DFT results

Formula, Symmetry, Functional, CIE 1976 lightness, CIELAB red-green coordinate a*, Colour coordinate b*, Chroma C*
Ti5ZnAl2, I4/mmm, r²SCAN, 77, 1, -2, 2